r2SCAN gives As1 Ca2 O7 P1 in No. 8 an energy above the convex hull of 25 meV/atom, a cohesive energy Ec of 5.38 eV/atom and a ρ of 3.29 g/cm³.

r2SCAN+U predicts that Ca1 La1 Mn1 Mo1 O6 in No. 7 has an energy above the convex hull of 13 meV/atom and a ρ of 5.61 g/cm³.

r2SCAN gives Ca6 O14 Tc3 in No. 143 an energy above the convex hull of 62 meV/atom, a cohesive energy Ec of 5.57 eV/atom and a ρ of 4.10 g/cm³.

r2SCAN+rVV10 gives KTlTeSe4 in Cm an energy above the convex hull of 1 meV/atom, a cohesive energy Ec of 2.85 eV/atom, a ρ of 5.55 g/cm³ and a DFT+SOC formation energy of -0.462 eV/atom.